ZrVSi [P4/nmm] by LDA → lowest optical phonon at the zone centre (negative if imaginary) 149.5 cm⁻¹
CuCoB2O5 [P21/c] by r²SCAN+U → volume 9.9 Å³/atom
Li2Sr3 (001) [P42/mnm], terminated by 2 Sr, with Li beneath and, on the other side, Li-terminated, with Sr beneath by r²SCAN → mean surface energy 0.43 J/m², mean tensile surface stress averaged over directions 0.4 N/m
LiSrTiF6 [Cc] by r²SCAN+U → calculated least direct gap 2.10 eV
Nb6VAl [Pm-3] by r²SCAN → volume 17.3 Å³/atom
Pd2B/CdS(0001) stack by r²SCAN with HSE06 band edges (remark: this method failed its lab check) → electron barrier 0.52 eV, hole barrier 1.64 eV
Fm-3m Au(100) on P42/mnm CoF2(110) by r²SCAN+rVV10 (remark: this method failed a lab check: work of separation) → work of separation 0.660 J/m²
NbW4Si3C8 [P3m1] by PBEsol+DMFT → largest lasting moment of a d shell in the paramagnet 0.062 μB, largest instantaneous moment of a d shell 1.656 μB, mass enhancement of the quasiparticles 1.010
ScAl3N4 [Cm], O incorporated on the N sublattice (O_N), site 2a at 0.56 0 0.25 by r²SCAN with HSE06 band edges (remark: further charges may be stable) → unpaired electrons (charge +1) 0.00, unpaired electrons (charge 0) 1
LaSe2Cl2 [C2/m] by r²SCAN+D3(BJ) (remark: doubtful: the gap is so narrow that the bands may be inverted) → mean electron effective mass 0.43 m_e
Cd4Te3S [Pm-3m] by PET-OMat-S (machine-learned potential) → lowest optical phonon at the zone centre (negative if imaginary) -85.01 cm⁻¹
SrInAl [Ima2] by r²SCAN (remark: metallic, and in good metals electrons carry most of the heat) → bulk over shear modulus 1.44, longitudinal sound speed 4.26 km/s, transverse sound speed 2.55 km/s, mean sound speed 2.83 km/s, Debye temperature 279 K, minimum lattice thermal conductivity 0.57 W/(m K)